Calculated properties

formula	symmetry	case	method	result	measured
CoCuGe2	Pmn21	-	DFT (PBE)	density of states within about 0.4 eV of the Fermi energy 0.474 states/eV per atom	-
β-SbO2	C2/c	no spin	DFT (r2SCAN)	theoretical density 6.61 g cm⁻³; cohesive energy E_c 4.24 eV per atom	SbO2 (phase not stated): density 6.695 g/cm³ (specific gravity), cohesive energy 4.1853 eV per atom (0 K)